1. BaSb (P41212): PBE total spin moment 0.00 μB per formula unit
2. Si₇AsH₇ (P1, #1): r²SCAN+rVV10 total spin moment 0.00 μB per formula unit
3. Cs₂IrF₆ (Fm3̄m, #225): LAK (remark: another spin order may be lower) total spin moment 1.00 μB per formula unit
4. Bi₂MgCoO₆ (P2₁/c, #14): r²SCAN+U total spin moment 0.84 μB per formula unit
5. GeP (P4/mmm, #123): r²SCAN+D4 total spin moment 0.00 μB per formula unit
6. inverse perovskite K₃AuO: r²SCAN+rVV10 total spin moment 0.00 μB per formula unit
7. BaB₂O₄ (Pbcn, #60): r2SCAN total spin moment 0.00 μB per formula unit
8. ZnGeAs2 (P-4m2): r²SCAN+rVV10 total spin moment 0.00 μB per formula unit
9. SrCu3O4 (Cmmm): TM (remark: other calculations of this phase find no net moment) total spin moment 0.98 μB per formula unit
10. ZnFeOCl₃ (Pmmn, #59): r²SCAN+U+rVV10 total spin moment 0.00 μB per formula unit
11. MoCoNi (I4mm, #107): PBEsol (remark: doubtful; another spin order may be lower) total spin moment 0.98 μB per formula unit
12. BiHg3Br3 (P31m): r²SCAN+D4 total spin moment 0.00 μB per formula unit